First-principles data

crystal	space group	theory	result
Ce2 O6 Th1	Immm	DFT (r2SCAN)	mean Bader basin volume (Ce) 15.1 Å³; mean Bader basin volume (Th) 16.9 Å³; mean Bader basin volume (O) 12.9 Å³
Cs4 Np1 S4	I-42m	r²SCAN+rVV10	mean Bader basin volume (Cs) 40.1 Å³; mean Bader basin volume (Np) 21.6 Å³; mean Bader basin volume (S) 41.9 Å³
AgBi2NbO6	P21/c	DFT (r2SCAN)	mean Bader basin volume (Ag) 19.7 Å³; mean Bader basin volume (Bi) 18.4 Å³; mean Bader basin volume (Nb) 9.0 Å³; mean Bader basin volume (O) 13.6 Å³
Ni3 Pd12 Zn1	P4/mmm	DFT (r2SCAN)	mean Bader basin volume (Ni) 11.1 Å³; mean Bader basin volume (Pd) 15.1 Å³; mean Bader basin volume (Zn) 11.1 Å³
wurtz-kesterite Li2CoSnS4	-	DFT (r2SCAN)	mean Bader basin volume (Li) 3.7 Å³; mean Bader basin volume (Co) 13.1 Å³; mean Bader basin volume (Sn) 18.5 Å³; mean Bader basin volume (S) 32.7 Å³
Pt1 Sn4 Y1	Cmcm	DFT (r2SCAN)	mean Bader basin volume (Y) 18.0 Å³; mean Bader basin volume (Pt) 24.9 Å³; mean Bader basin volume (Sn) 26.3 Å³
As3 Co4 S5	R3	DFT (r2SCAN)	mean Bader basin volume (Co) 10.1 Å³; mean Bader basin volume (As) 16.2 Å³; mean Bader basin volume (S) 16.4 Å³
Br6 Cr1 Ti1	C2/c	r²SCAN+U+rVV10	mean Bader basin volume (Cr) 10.1 Å³; mean Bader basin volume (Ti) 10.2 Å³; mean Bader basin volume (Br) 33.6 Å³
YZr2Rh	Immm	DFT (r2SCAN)	mean Bader basin volume (Y) 16.6 Å³; mean Bader basin volume (Zr) 21.5 Å³; mean Bader basin volume (Rh) 29.0 Å³
NiPu2HfS5	Cmc21	DFT (r2SCAN)	mean Bader basin volume (Ni) 11.9 Å³; mean Bader basin volume (Pu) 19.5 Å³; mean Bader basin volume (Hf) 12.5 Å³; mean Bader basin volume (S) 22.3 Å³
LaAsO4	I41/amd	DFT (r2SCAN)	mean Bader basin volume (La) 17.8 Å³; mean Bader basin volume (As) 7.8 Å³; mean Bader basin volume (O) 16.1 Å³
K3Lu(BO3)2	Pnnm	DFT (r2SCAN)	mean Bader basin volume (K) 18.9 Å³; mean Bader basin volume (Lu) 11.8 Å³; mean Bader basin volume (B) 1.8 Å³; mean Bader basin volume (O) 16.5 Å³
C1 Ge3 Pr5	P63/mcm	DFT (r2SCAN)	mean Bader basin volume (Pr) 22.6 Å³; mean Bader basin volume (Ge) 34.9 Å³; mean Bader basin volume (C) 18.6 Å³
In4 Pd3 Rh1	P4/mmm	DFT (r2SCAN)	mean Bader basin volume (Rh) 18.4 Å³; mean Bader basin volume (Pd) 18.4 Å³; mean Bader basin volume (In) 16.0 Å³
In2 Pd9 Zn1	P4/mmm	DFT (r2SCAN)	mean Bader basin volume (Pd) 16.2 Å³; mean Bader basin volume (Zn) 11.3 Å³; mean Bader basin volume (In) 14.5 Å³
Ag1 Ga1 Sn1	Cm	DFT (r2SCAN)	mean Bader basin volume (Ag) 19.5 Å³; mean Bader basin volume (Ga) 18.0 Å³; mean Bader basin volume (Sn) 24.0 Å³
Sr3YMn2O8	Amm2	r²SCAN+U	mean Bader basin volume (Sr) 15.7 Å³; mean Bader basin volume (Y) 13.4 Å³; mean Bader basin volume (Mn) 6.9 Å³; mean Bader basin volume (O) 13.2 Å³
Cd1 K2 Se4 Zr1	P2/m	r²SCAN+rVV10	mean Bader basin volume (K) 21.0 Å³; mean Bader basin volume (Cd) 18.1 Å³; mean Bader basin volume (Zr) 13.8 Å³; mean Bader basin volume (Se) 35.0 Å³
In1 O8 Rb3 V2	P-3m1	DFT (r2SCAN)	mean Bader basin volume (Rb) 24.7 Å³; mean Bader basin volume (In) 11.5 Å³; mean Bader basin volume (V) 7.4 Å³; mean Bader basin volume (O) 16.6 Å³
B4 Mn1 Nb1 Ta1	Imm2	DFT (r2SCAN)	mean Bader basin volume (Ta) 12.6 Å³; mean Bader basin volume (Nb) 11.0 Å³; mean Bader basin volume (Mn) 10.1 Å³; mean Bader basin volume (B) 8.6 Å³
Cu1 Ga3 Sm1	I4mm	DFT (r2SCAN)	mean Bader basin volume (Sm) 19.3 Å³; mean Bader basin volume (Cu) 16.3 Å³; mean Bader basin volume (Ga) 18.1 Å³
Se4 Ti2 Zr1	C2/m	DFT (r2SCAN)	mean Bader basin volume (Zr) 14.4 Å³; mean Bader basin volume (Ti) 10.9 Å³; mean Bader basin volume (Se) 28.3 Å³
RbK2IBr4	C2/c	r²SCAN+rVV10	mean Bader basin volume (Rb) 30.9 Å³; mean Bader basin volume (K) 23.0 Å³; mean Bader basin volume (I) 46.0 Å³; mean Bader basin volume (Br) 46.4 Å³
Ca3 Mg8 Zn3	Immm	DFT (r2SCAN)	mean Bader basin volume (Ca) 16.8 Å³; mean Bader basin volume (Mg) 21.7 Å³; mean Bader basin volume (Zn) 38.6 Å³